Computed values

Task: estimate the the study of a molecule's splitting in DFT (r2SCAN, on a path from the gas that only a learned potential relaxed) result for Ba$_4$Nb$_2$O$_9$(10-10) surface in P321 (remark: on (10−10)).
Answer: DFT-r2SCAN reaction barrier for H$_2$ dissociation starting from the free molecule and clean surface 0 eV